Crystal  Space group  Method  Result
Cs2Gd2Bi2S  I4/mmm  r²SCAN+rVV10  ε″ (interband, 3 eV) 6.9; ε″ (interband, 5 eV) 6.5
AsN₂Se₂  C2/m, No. 12  r²SCAN+rVV10  ε″ (interband, 0.5 eV) 0.35; ε″ (interband, 0.75 eV) 2.6; ε″ (interband, 1 eV) 2.2; ε″ (interband, 1.25 eV) 1.8; ε″ (interband, 1.5 eV) 4.3; ε″ (interband, 2 eV) 3.5
Ca₃Mg₂  P4/mbm, No. 127  DFT (r2SCAN)  ε″ (interband, 0.5 eV) 69; ε″ (interband, 0.75 eV) 50; ε″ (interband, 1 eV) 18; ε″ (interband, 1.25 eV) 8.5; ε″ (interband, 1.5 eV) 5.0; ε″ (interband, 2 eV) 3.1
CeIr₂Si  I4₁/amd, No. 141  DFT (r2SCAN)  ε″ (interband, 3 eV) 17; ε″ (interband, 5 eV) 8.1
MgTiCuIn  P4mm, No. 99  DFT (r2SCAN)  ε″ (interband, 0.5 eV) 43; ε″ (interband, 0.75 eV) 38; ε″ (interband, 1 eV) 33; ε″ (interband, 1.25 eV) 24; ε″ (interband, 1.5 eV) 20; ε″ (interband, 2 eV) 26
Sr₂CaRh  Cmcm, No. 63  r²SCAN+rVV10  ε″ (interband, 3 eV) 6.1; ε″ (interband, 5 eV) 2.4
CoPt₂  I4/mmm, No. 139  DFT (r2SCAN)  ε″ (interband, 0.5 eV) 74; ε″ (interband, 0.75 eV) 68; ε″ (interband, 1 eV) 49; ε″ (interband, 1.25 eV) 47; ε″ (interband, 1.5 eV) 36; ε″ (interband, 2 eV) 23
Gd₂RuPt  P4/mmm, No. 123  DFT (r2SCAN)  ε″ (interband, 0.5 eV) 80; ε″ (interband, 0.75 eV) 55; ε″ (interband, 1 eV) 40; ε″ (interband, 1.25 eV) 32; ε″ (interband, 1.5 eV) 25; ε″ (interband, 2 eV) 20